Calculated properties

crystal & symmetry & theory & result \\
\hline
trigonal MgAl$_{10}$O$_{15}$ & No. 143 & r²SCAN & cell volume 243.4 Å³; number of atoms in the cell 26 \\
hexagonal MgWN$_{2}$ & No. 194 & MACE-MPA-0 (machine-learned potential) & unit cell volume 80.28 Å³; number of formula units Z 2; volume per atom 10.04 Å³ \\
monoclinic W$_{2}$SnSe$_{3}$S$_{2}$Te & No. 8 & optPBE-vdW & unit cell volume 439.3 Å³; number of atoms in the cell 18 \\
tetragonal Ti$_{2}$Rh & No. 139 & r2SCAN+D3(BJ)-ATM & unit-cell volume 90.40 Å³; number of formula units Z 2; volume per atom 15.07 Å³ \\